Simulation summary

Calculations on PtCoO2 [R-3m] with HSE06 yield a unit-cell volume (hexagonal axes) of 121.9 Å³, a number of atoms in the cell of 12 and a volume per atom of 10.16 Å³.
Calculations on As5GaIn6N2 [No. 160] with PBEsol yield a unit-cell volume (hexagonal axes, Z = 3) of 986.9 Å³.
Calculations on Ag6Al [C2/m] with r2SCAN+D3(BJ)-ATM yield a unit-cell volume (Z = 2) of 234.0 Å³.
With HSEsol, we obtain for Ta5Au [Cmmm] a unit-cell volume of 208.3 Å³ and a number of formula units Z of 2.
With PBE+D3(BJ), we obtain for SnSb2O6 [R3] a unit-cell volume (hexagonal axes) of 404.4 Å³, a number of formula units Z of 3 and a volume per atom of 14.98 Å³.
Calculations on Ba2Na2SeTe2 [No. 12] with PET-OMat-S (machine-learned potential) yield a unit-cell volume of 543.7 Å³ and a number of formula units Z of 2.
Calculations on Cr4Mo3V [No. 47] with r²SCAN yield a unit-cell volume of 107.6 Å³ and a number of formula units Z of 1.
Calculations on C3HfTa2 [No. 71] with PET-OMAD-S (machine-learned potential) yield a unit-cell volume (Z = 2) of 135.6 Å³ and a volume per atom of 11.30 Å³.
With r²SCAN, we obtain for beta-Cl3CrRb [No. 12] a unit-cell volume (Z = 4) of 538.9 Å³.
Calculations on ordered Ga0.5Al0.5Sb [No. 160] with PBEsol+D3(BJ) yield a unit-cell volume (hexagonal axes, 12 atoms) of 335.8 Å³ and a volume per atom of 27.98 Å³.
With SevenNet-0 (machine-learned potential), we obtain for CuGe2La2Pd [No. 187] a unit-cell volume (Z = 1) of 135.9 Å³ and a volume per atom of 22.65 Å³.
With PET-OMat-S (machine-learned potential), we obtain for HfSi4TaTi2 [No. 47] a unit-cell volume (8 atoms) of 126.4 Å³.
With PBE, we obtain for GeSi3 [No. 31] a unit-cell volume of 169.0 Å³ and a number of formula units Z of 2.
With HSE03, we obtain for AtCaHO [No. 12] a unit-cell volume of 366.0 Å³ and a number of formula units Z of 4.
With PBEsol, we obtain for AgAlSSe [No. 24] a unit-cell volume (16 atoms) of 357.0 Å³.
With PET-OMat-S (machine-learned potential), we obtain for B2 MgTm [No. 221] a unit-cell volume (Z = 1) of 52.60 Å³ and a volume per atom of 26.30 Å³.